DFT results

Compound; Symmetry; Method; Net magnetic moment [μB/formula unit]
Sc1 Si1 Tc1; Pnma, no. 62; DFT-r2SCAN; 0.00